First-principles data

rhombohedral VGeO₂ in R3̄m by DFT (LDA) (remark: doubtful: the result may owe much to the strain of another method's geometry; other calculations of this phase find no net moment) => total magnetic moment 1.70 μB per formula unit
tetragonal Ag₄Sn in I4/m by r²SCAN+rVV10 => total magnetic moment 0.00 μB per formula unit
triclinic Mg₂VSe₄F in P1̄ by r²SCAN+rVV10 => total magnetic moment 0.00 μB per formula unit
trigonal SrBiRuO₆ in P3̄1m by DFT-r2SCAN => total magnetic moment 3.00 μB per formula unit
langasite Ba₃Co₃(TeO₆)(PO₄)₂ by r²SCAN+U => total magnetic moment 0.00 μB per formula unit
Rb2Gd4Ag4S9 in C2/m by DFT-r2SCAN => total magnetic moment 0.00 μB per formula unit
monoclinic dicesium oxide in P2₁/c by r²SCAN+rVV10 => total magnetic moment 0.00 μB per formula unit
tetragonal Ti₂CrIr₂NiIn₂ in P4̄m2 by DFT-PBEsol (remark: another spin order may be lower) => total magnetic moment 1.17 μB per formula unit
orthorhombic HoNiIn₄ in Cmcm by DFT-r2SCAN (remark: 4f moments left out) => total magnetic moment 0.00 μB per formula unit
hexagonal Ca₅Sb₃ in P6₃/mcm by DFT-r2SCAN => total magnetic moment 0.94 μB per formula unit
tetragonal Ti₂GeO₆ in P4₂/mnm by DFT-HSE06 => total magnetic moment 0.00 μB per formula unit
monoclinic Ca₂P₂Se₆ in P2₁/c by r²SCAN+rVV10 => total magnetic moment 0.00 μB per formula unit
cubic Ho₃MgC in Pm3̄m by DFT-r2SCAN (remark: 4f moments left out) => total magnetic moment 1.09 μB per formula unit
trigonal Na(BH₄)₂ in P3̄m1 by DFT-r2SCAN => total magnetic moment 1.00 μB per formula unit
Sn2OBr2 in C2/m by r²SCAN+rVV10 => total magnetic moment 0.00 μB per formula unit
A15 Ti₃Ir by DFT-r2SCAN => total magnetic moment 0.34 μB per formula unit
tetragonal Ac₂O₂Te in I4/mmm by DFT-r2SCAN => total magnetic moment 0.00 μB per formula unit
hexagonal CeFe₂In₃ in P6/mmm by r²SCAN+SOC (remark: doubtful) => total magnetic moment 0.07 μB per formula unit
HfV2S4Se2 in P-3m1 by DFT (LDA) (remark: another spin order may be lower) => total magnetic moment 1.24 μB per formula unit
rhombohedral CoNi₄Ga₅ in R3̄m by DFT-r2SCAN => total magnetic moment 1.18 μB per formula unit
rhombohedral CaHfN₂ in R3̄m by r²SCAN+rVV10 => total magnetic moment 0.00 μB per formula unit
monoclinic thorium diphosphate in C2/c by r²SCAN+rVV10 => total magnetic moment 0.00 μB per formula unit
tetragonal thorium oxide telluride in P4/nmm by r²SCAN+rVV10 => total magnetic moment 0.00 μB per formula unit
orthorhombic La₃CuZn₃ in Imm2 by DFT-r2SCAN => total magnetic moment 0.00 μB per formula unit